RuGa2 (space group Fddd), Si-for-Ga substitution (SiGa) by HSE -> ε(+1/0) − Ev 0.58 eV, Ec − ε(+1/0) 0.00 eV
In(SeO3)(OH) (space group P-1), Cl-for-O substitution (ClO), Wyck. 2i, x/a = 0.35, y/b = 0.88, z/c = 0.31 by HSE (remark: further charges may be stable) -> ε(+1/-1) − Ev 3.29 eV, Ec − ε(+1/-1) 1.87 eV
Ca2Hf7O16 (space group R-3), Ca on the Hf site (CaHf), on the 18f position with (x, y, z) = (0.0, 0.37, 0.89) by HSE (remark: further charges may be stable) -> ε(0/-1) − Ev 0.55 eV, Ec − ε(0/-1) 5.42 eV, ε(-1/-2) − Ev 1.05 eV, Ec − ε(-1/-2) 4.93 eV
BaY2O4 (space group Pnma), interstitial Y by HSE (remark: further charges may be stable) -> ε(+3/+2) − Ev 4.43 eV, Ec − ε(+3/+2) 0.42 eV, ε(+2/+1) − Ev 4.47 eV, Ec − ε(+2/+1) 0.37 eV
α-Al2O3 (space group R-3c), Zr on Al's site next to interstitial H by r²SCAN -> ε(+2/0) − Ev 3.36 eV, ε(0/-1) − Ev 6.26 eV, ε(-1/-2) − Ev 7.21 eV
Sr6SeS5 (space group C2/m), H in an interstitial position (H_i) by DD-RSH-CAM -> ε(+1/-1) − Ev 2.66 eV, Ec − ε(+1/-1) 1.49 eV
InGaZnO4 (space group P2/m), H in an interstitial position adjacent to the In vacancy (H_i–V_In), modeled as an ordered alloy by PBE0 (remark: the host may rearrange around v_In–H_i(+1)) -> ε(+1/-1) − Ev 1.47 eV
Ag3AuSeS (space group I213), H in an interstitial position (H_i) by HSE -> ε(+1/0) − Ev 1.00 eV, Ec − ε(+1/0) 0.00 eV